With r2SCAN+D4, we obtain for B21CdN21 [#143] a total magnetic moment of 0.00 μB/formula unit. With r2SCANh, we obtain for Ca2LaH7 [P3m1] a net moment per formula unit of 0.00 μB. With r2SCAN+rVV10, we obtain for ZnAl2Se4 (zinc aluminum selenide) [#82] a net magnetic moment of 0.00 μB/formula unit. With PBE, we obtain for CoSn [#194] (remark: other calculations of this phase find no net moment) a total spin moment of 0.83 μB/formula unit. With r2SCAN+rVV10, we obtain for SO2F2 [Fmm2] a net magnetic moment of 0.00 μB/formula unit. With MS0, we obtain for Ni3IrPt4 [I4/mmm] a magnetic moment of 4.12 μB/formula unit. Calculations on AlHTe [#194] with r2SCAN+rVV10 yield a net magnetic moment of 0.00 μB per formula unit. Calculations on BeCu2S4Si [#82] with r2SCAN+rVV10 yield a net magnetic moment of 0.00 μB per formula unit.